Calculated properties

r2SCANh gives Al2Cd3GaSb3Te3 (Cm) (remark: doubtful: it includes the strain energy of another functional's geometry) a formation energy referenced to the R3m phases of CdAlSbTe and CdGaSbTe of 0.136 meV atom⁻¹.